Calculations on Sn2P2SeS5 in Pc with r2SCAN meta-GGA yield a formation energy from the elements of -0.39 eV atom⁻¹.
Calculations on FeNiSr2O6 in Fm-3m with r2SCAN meta-GGA yield a formation energy from the elements of -2.05 eV atom⁻¹.
With r2SCAN meta-GGA, we obtain for ZrAgCs2F8 in P4/m a formation energy from the elements of -3.05 eV atom⁻¹.
With HSEsol, we obtain for BaLiSb in P-6m2 a formation energy from the elements of -1.10 eV atom⁻¹.
With r2SCAN meta-GGA, we obtain for niobium monocarbide in P-6m2 a formation energy from the elements of -0.20 eV atom⁻¹. Experiment gives NbC (Fm-3m) a formation enthalpy of -140.7 kJ/mol (298 K).
Calculations on lithium borocarbide in P6_3/mmc with r2SCAN meta-GGA yield a formation energy from the elements of -0.45 eV atom⁻¹.
Calculations on tellurium dioxide in Pnma with r²SCAN+rVV10 yield a formation energy from the elements of -1.09 eV atom⁻¹. When TeO2 (P41212) is measured, the formation enthalpy is -1.123 eV/atom (298 K).
Calculations on FeTl2IF4 in P4/mmm with r2SCAN meta-GGA yield a formation energy from the elements of -1.99 eV atom⁻¹.
With PBE+U, we obtain for Ta4Mn3O12F2 in R-3m a formation energy from the elements of -3.00 eV atom⁻¹.
With HSE06 hybrid DFT, we obtain for TcUK2O6 in Fm-3m a formation energy from the elements of -2.41 eV atom⁻¹.
Calculations on aluminium oxyhydroxide in Pmn2_1 with r²SCAN0 yield a formation energy from the elements of -2.53 eV atom⁻¹. In the lab, AlO(OH) (boehmite, Cmcm) shows a formation enthalpy of -987.4 kJ/mol, or -2.558 eV/atom (298 K).
With r2SCAN meta-GGA, we obtain for TaKRb2Se4 in C2/c a formation energy from the elements of -1.32 eV atom⁻¹.
With r²SCAN+rVV10, we obtain for RbPtHg3 in P63/mmc a formation energy from the elements of -0.18 eV atom⁻¹.
Calculations on Pt2IBr3 in Cc with HSE06+D3 yield a formation energy from the elements of -0.26 eV atom⁻¹.
With r²SCAN+rVV10, we obtain for Na2KSbS4 in I-42m a formation energy from the elements of -0.99 eV atom⁻¹.
With DFT-LDA, we obtain for Ta2HfC3 in I4/mmm a formation energy from the elements of -0.80 eV atom⁻¹.
Calculations on KWF7 in R3 with r2SCAN meta-GGA yield a formation energy from the elements of -3.00 eV atom⁻¹.
Calculations on MoNi in Pm-3m with GGA-PBEsol yield a formation energy from the elements of 0.28 eV atom⁻¹.
Calculations on LiZnBO3 in P1 with HSE06 hybrid DFT yield a formation energy from the elements of -2.15 eV atom⁻¹.
Calculations on WNbNaO6 in R3 with r2SCAN meta-GGA yield a formation energy from the elements of -2.54 eV atom⁻¹.
Calculations on CoV2S4 in C2/m (no spin) with r2SCAN meta-GGA yield a formation energy from the elements of -0.93 eV atom⁻¹.
Calculations on Ru2TbSi2 in I4/mmm with r2SCAN meta-GGA yield a formation energy from the elements of -0.98 eV atom⁻¹.
Calculations on Hg5As2I4 in I-4 with r²SCAN+rVV10 yield a formation energy from the elements of -0.22 eV atom⁻¹.
With r²SCAN+D4, we obtain for Pt3V2 in I4/mmm a formation energy from the elements of -0.61 eV atom⁻¹.
With r2SCAN meta-GGA, we obtain for calcium acetylide in P3_121 a formation energy from the elements of -0.13 eV atom⁻¹. Measurements on CaC2 (I4/mmm) find a formation enthalpy of -59.41 kJ/mol (298 K).
With r²SCAN+U, we obtain for FePbO3 in R3 a formation energy from the elements of -1.37 eV atom⁻¹.
With r2SCAN meta-GGA, we obtain for lithium iron arsenide in Pnma a formation energy from the elements of -0.43 eV atom⁻¹.
With r²SCAN+U+rVV10, we obtain for goethite (ferric oxyhydroxide) a formation energy from the elements of -1.49 eV atom⁻¹. When FeO(OH) (Pnma) is measured, the formation enthalpy is -133.6 kcal/mol (α, goethite).
Calculations on AlTlRbF5 in Pmmm with r2SCAN meta-GGA yield a formation energy from the elements of -3.22 eV atom⁻¹.
With GGA-PBE, we obtain for MoTiC in I4_1md a formation energy from the elements of -0.43 eV atom⁻¹.
Calculations on SnMgP2 in Cc with r²SCANh yield a formation energy from the elements of -0.31 eV atom⁻¹.
Calculations on Na3Ag3Sb2 in R-3m with GGA-PBE yield a formation energy from the elements of -0.28 eV atom⁻¹.